{"formula": "Ba4SrCa8", "sg": "R-3m", "case": "(10-11) surface, ending in Ca over Sr", "xc": "r2SCAN", "vacuum work function [eV]": 2.53}
{"formula": "ordered Hf₂In₂.₅Al₀.₅", "sg": "P4/m", "xc": "r2SCAN", "DOS at the Fermi level [per eV per atom]": 0.47}
{"formula": "Cs₂Tl₃Br₅", "sg": "C2/m", "xc": "r²SCAN + SOC", "spin-splitting energy ΔE (VB) [meV]": 0.00, "valence-band spin-splitting strength αv [eV Å]": 0.00, "conduction-band spin splitting Δc [meV]": 0.00, "spin-splitting parameter α of the conduction band [eV Å]": 0.00}
{"formula": "Cd₃SiO₅", "sg": "P4/nmm", "xc": "r²SCAN shifted to the HSE06 gap", "static refractive index n(0)": 1.93, "clamped-ion dielectric permittivity ε(∞)": 3.73, "589 nm refractive index": 1.99, "static electronic birefringence": 0.010, "optical birefringence at 589 nm": 0.012, "energy at which direct absorption first reaches 1 per micrometre [eV]": 3.41}
{"formula": "Ba₃OS₂", "sg": "P3̄m1", "case": "+2.4% [11̄00] uniaxial strain", "xc": "MACE-MPA-0 (machine-learned potential)", "remark": "without LO-TO splitting", "highest phonon wavenumber at q = 0 (without LO–TO splitting) [cm⁻¹]": 297}
{"formula": "MgV2O5", "sg": "Cmcm", "xc": "r²SCAN+U", "constant-volume specific heat capacity at 298 K [J/g·K]": 0.697}
{"formula": "Ba3ScIr2O9", "sg": "P-3m1", "xc": "r2SCAN", "log-log slope of magnetic moment versus volume": 0.10, "bulk modulus [GPa]": 172}
{"formula": "Ti₃MoMn₄", "sg": "P4/mmm", "xc": "r2SCAN", "per-atom electron population of the occupied Ti(3d) states": 2.9, "centre of gravity of the occupied Ti 3d states with respect to the Fermi energy [eV]": -1.85, "per-atom electron population of the occupied Mo(4d) states": 5.3, "centre of gravity of the occupied Mo 4d states with respect to the Fermi energy [eV]": -3.20, "per-atom electron population of the occupied Mn(3d) states": 5.9, "centre of gravity of the occupied Mn 3d states with respect to the Fermi energy [eV]": -1.86}
{"formula": "CaAu₂SiS₄", "sg": "I222", "xc": "r2SCAN", "hole effective mass (harmonic mean over directions) [m_0]": 0.533}
{"formula": "YbSiF₇", "sg": "P2₁", "xc": "r2SCAN", "energy offset to the valence-band maximum of the other spin channel [eV]": 0.90}
{"formula": "Sc₂Fe₃Si", "sg": "P6₃/mmc", "xc": "r²SCAN+DMFT at 600 K with a fixed double counting", "spectral weight on magnetic ions normalised to the total at the poorer edge of the DMFT energy gap, assigned 0 if there is no gap or a broad band sets it [%]": 0.00, "average long-lived magnetic moment of the Fe atoms from DMFT [μB]": 1.01}
{"formula": "β-AuSe", "sg": "C2/m", "xc": "r²SCAN + SOC", "remark": "The undoped crystal's own electrons and holes change the coefficient by 10 μV/K or more up to 10²⁰ per cm³ at 300 K, up to 10²⁰ at 600 K and up to 10²⁰ at 900 K, and the second set's often at heavier doping and lower temperature too. Those values, of which some even have their sign reversed, hang on the overlap, and on giving electrons and holes the same relaxation time. r2SCAN can close a real gap. HSE06 gives these bands a gap of 0.15 eV", "intrinsic thermopower along the third most conductive direction at 300 K [uV/K]": 103, "intrinsic thermopower along the third most conductive direction at 600 K [uV/K]": 81, "intrinsic thermopower along the third most conductive direction at 900 K [uV/K]": 57}